DFT results

r2SCAN+U run on trigonal Ba₃O₉Ta₂V (space group P3̄m1, #164) finished: shear modulus = 96.9 GPa, Young's modulus E = 239 GPa, Poisson's ratio (μ) = 0.23, density ρ = 7.82 g cm⁻³, inverse volume compressibility = 149 GPa, universal elastic anisotropy index = 0.00
r2SCAN run on tetragonal CoNi₃ (space group I4/mmm, #139) finished: shear modulus = 98.7 GPa, Young's modulus E = 258 GPa, Poisson's ratio (μ) = 0.30, density ρ = 9.25 g cm⁻³, inverse volume compressibility = 220 GPa, universal elastic anisotropy index = 1.5
r2SCAN+U run on monoclinic AgO₃V (space group Pm, #6) finished: shear modulus = 25 GPa, Young's modulus E = 65 GPa
r2SCAN run on γ′-V2O5 (space group Pnma) finished: shear modulus = 21.2 GPa, Young's modulus E = 51.4 GPa, Poisson's ratio (μ) = 0.21, density ρ = 3.13 g cm⁻³, inverse volume compressibility = 19.9 GPa, universal elastic anisotropy index = 3.8 [measured: V2O5 (Pmmn): bulk modulus 50 GPa; V2O5 (rhombic, Pmmn): density 3.357 g/cm³ (291 K)]
r2SCAN run on orthorhombic Al₅GaV₆ (space group Immm, #71) finished: shear modulus = 79.4 GPa, Young's modulus E = 193 GPa, Poisson's ratio (μ) = 0.21, density ρ = 4.88 g cm⁻³, inverse volume compressibility = 110 GPa, universal elastic anisotropy index = 1.7
r2SCAN run on monoclinic Ag₂S₃Si (space group P2₁/c, #14) finished: shear modulus = 14 GPa, Young's modulus E = 37 GPa
r2SCAN+U run on orthorhombic FO₇W₃ (space group Cmmm, #65) finished: shear modulus = 131 GPa, Young's modulus E = 337 GPa, Poisson's ratio (μ) = 0.29, density ρ = 8.79 g cm⁻³, inverse volume compressibility = 262 GPa, universal elastic anisotropy index = 2.4
r2SCAN run on tetragonal CuHf₄Ir₃ (space group I4/mmm, #139) finished: shear modulus = 47.2 GPa, Young's modulus E = 130 GPa, Poisson's ratio (μ) = 0.37, density ρ = 16.1 g cm⁻³, inverse volume compressibility = 166 GPa, universal elastic anisotropy index = 1.2
r2SCAN run on orthorhombic MoRhSi (space group Pnma, #62) finished: shear modulus = 117 GPa, Young's modulus E = 305 GPa
r2SCAN run on cubic BeO₃Th (space group Pm3̄m, #221) finished: shear modulus = 153 GPa, Young's modulus E = 381 GPa
r2SCAN run on cubic Mg₁₁Rh₂ (space group I4̄3m, #217) finished: shear modulus = 30.4 GPa, Young's modulus E = 77.5 GPa, Poisson's ratio (μ) = 0.27, density ρ = 3.13 g cm⁻³, inverse volume compressibility = 57.1 GPa, universal elastic anisotropy index = 0.05
r2SCAN run on hexagonal AgInY (space group P6̄m2, #187) finished: shear modulus = 37.1 GPa, Young's modulus E = 94.9 GPa, Poisson's ratio (μ) = 0.28, density ρ = 7.32 g cm⁻³, inverse volume compressibility = 68.8 GPa, universal elastic anisotropy index = 0.27
r2SCAN run on LaPtGeSi2 (space group I4mm) finished: shear modulus = 56.8 GPa, Young's modulus E = 146 GPa, Poisson's ratio (μ) = 0.29, density ρ = 8.06 g cm⁻³, inverse volume compressibility = 115 GPa, universal elastic anisotropy index = 0.03
r2SCAN run on trigonal AgB₂F₈In (space group P3̄, #147) finished: shear modulus = 3.7 GPa, Young's modulus E = 10.2 GPa, Poisson's ratio (μ) = 0.36, density ρ = 3.66 g cm⁻³, inverse volume compressibility = 11.8 GPa, universal elastic anisotropy index = 2.0
r2SCAN+U+rVV10 run on tetragonal CrNbO₅ (space group P4/n, #85) finished: shear modulus = 49 GPa, Young's modulus E = 110 GPa
r2SCAN+U run on maricite MnNaO₄P finished: shear modulus = 43.2 GPa, Young's modulus E = 112 GPa, Poisson's ratio (μ) = 0.30, density ρ = 3.59 g cm⁻³, inverse volume compressibility = 93.4 GPa, universal elastic anisotropy index = 0.49 [measured: density 3.41 g/cm³ (natrophilite, single crystal)]
r2SCAN run on monoclinic Fe₃Ni₄Zr₂ (space group C2/m, #12) finished: shear modulus = 60.0 GPa, Young's modulus E = 160 GPa, Poisson's ratio (μ) = 0.34, density ρ = 8.12 g cm⁻³, inverse volume compressibility = 162 GPa, universal elastic anisotropy index = 3.1
r2SCAN+rVV10 run on AlBO3 (space group C2/c) finished: shear modulus = 193 GPa, Young's modulus E = 468 GPa
r2SCAN run on cubic PoYb (space group Fm3̄m, #225) finished: shear modulus = 26 GPa, Young's modulus E = 63 GPa
r2SCAN run on NiGeS (space group Pca21) finished: shear modulus = 85.8 GPa, Young's modulus E = 210 GPa, Poisson's ratio (μ) = 0.22, density ρ = 6.11 g cm⁻³, inverse volume compressibility = 125 GPa, universal elastic anisotropy index = 0.28
r2SCAN run on cubic ZnZr₃ (space group Pm3̄m, #221) finished: shear modulus = 49 GPa, Young's modulus E = 126 GPa
r2SCAN run on tetragonal Al₅Mn₂Zr (space group I4/mmm, #139) finished: shear modulus = 92.6 GPa, Young's modulus E = 212 GPa, Poisson's ratio (μ) = 0.15, density ρ = 4.55 g cm⁻³, inverse volume compressibility = 100 GPa, universal elastic anisotropy index = 0.10
r2SCAN run on 6H-perovskite Ba₃LiO₉Os₂ finished: shear modulus = 37.4 GPa, Young's modulus E = 98.9 GPa, Poisson's ratio (μ) = 0.32, density ρ = 7.60 g cm⁻³, inverse volume compressibility = 93.6 GPa, universal elastic anisotropy index = 0.50
r2SCAN+rVV10 run on monoclinic CaCl₂O₂Pb₂ (space group C2/m, #12) finished: shear modulus = 16.0 GPa, Young's modulus E = 41.0 GPa, Poisson's ratio (μ) = 0.28, density ρ = 5.94 g cm⁻³, inverse volume compressibility = 27.8 GPa, universal elastic anisotropy index = 1.6
r2SCAN run on tetragonal Ca₂InPt₄Si₃ (space group P4̄m2, #115) finished: shear modulus = 30.7 GPa, Young's modulus E = 85.3 GPa, Poisson's ratio (μ) = 0.39, density ρ = 9.53 g cm⁻³, inverse volume compressibility = 125 GPa, universal elastic anisotropy index = 1.5
r2SCAN run on Mg5Al7O16 (space group P2/m) finished: shear modulus = 88.1 GPa, Young's modulus E = 229 GPa, Poisson's ratio (μ) = 0.30, density ρ = 3.49 g cm⁻³, inverse volume compressibility = 188 GPa, universal elastic anisotropy index = 0.73
r2SCAN+U run on triclinic AgCaFeLaO₆ (space group P1, #1) finished: shear modulus = 46.6 GPa, Young's modulus E = 124 GPa, Poisson's ratio (μ) = 0.33, density ρ = 5.85 g cm⁻³, inverse volume compressibility = 116 GPa, universal elastic anisotropy index = 0.94
r2SCAN run on cubic Co₃Fe₅ (space group Im3̄m, #229) finished: shear modulus = 121 GPa, Young's modulus E = 304 GPa
r2SCAN+rVV10 run on monoclinic BiNO₆Se (space group C2/c, #15) finished: shear modulus = 18.6 GPa, Young's modulus E = 47.7 GPa, Poisson's ratio (μ) = 0.29, density ρ = 5.45 g cm⁻³, inverse volume compressibility = 33.9 GPa, universal elastic anisotropy index = 1.6
r2SCAN+rVV10 run on monoclinic MnS₄Ta (space group P2/m, #10) finished: shear modulus = 23.3 GPa, Young's modulus E = 57.8 GPa, Poisson's ratio (μ) = 0.24, density ρ = 5.13 g cm⁻³, inverse volume compressibility = 31.3 GPa, universal elastic anisotropy index = 3.3
r2SCAN run on hexagonal As₇Cu₉Mn₃Pr₂ (space group P6̄, #174) finished: shear modulus = 45.0 GPa, Young's modulus E = 118 GPa, Poisson's ratio (μ) = 0.31, density ρ = 7.57 g cm⁻³, inverse volume compressibility = 103 GPa, universal elastic anisotropy index = 0.09
r2SCAN run on KDyP4O12 (space group C2/c) finished: shear modulus = 33.0 GPa, Young's modulus E = 77.1 GPa, Poisson's ratio (μ) = 0.17, density ρ = 3.67 g cm⁻³, inverse volume compressibility = 37.3 GPa, universal elastic anisotropy index = 0.52